crystal & symmetry & case & theory & remark & hole mass (harmonic mean over directions) [m_e] \\
\hline
orthorhombic Mn1 Ni1 O8 Sb2 & Cmmm, #65 & - & r²SCAN & doubtful & 1.258 \\
rhombohedral Al2 Ba1 Hf1 O6 & R3̄, #148 & - & HSE & doubtful & 2.081 \\
orthorhombic Cl2 Ti1 & Fmm2, #42 & +1% (010) biaxial strain & OFR2 & doubtful & 1.467 \\
perovskite-type RbNbO3 & Amm2 & - & GGA-PBEsol & doubtful & 1.618 \\